Computed values

Crystal, Space group, System, Method, Result, expt.
BaSrCa2Sb2O, I4mm, -2.4% biaxial strain in the (001) plane, HSE06, volume 28 Å³/atom, -
Mn3O2F4, "P21/c, no. 14", -, HSE06, calculated band gap 0.6 eV, -
tetragonal TlS, "I4/mcm, no. 140", geometry: r2SCAN-rVV10, QSGW with the vertex, calculated band gap 1.5 eV, band gap 0.9 eV
Na2Er2B2TeO10, P21/c, -, r2SCAN, shear modulus 50.8 GPa; Young's modulus 133 GPa; Poisson ratio 0.30; density 5.71 g/cm³; hydrostatic bulk modulus 112 GPa; universal anisotropy index 0.58, -